According to HSE06 with spin-orbit coupling where it matters, at 300 K, BaSnS3 in P21/c, #14 has an electron density-of-states effective mass (HSE06) of 1.69 mₑ.